DFT results

Q: What does DFT (r2SCAN) give for V5CN4 (space group P-6m2)?
A: The G is 245 GPa and the elastic modulus is 593 GPa.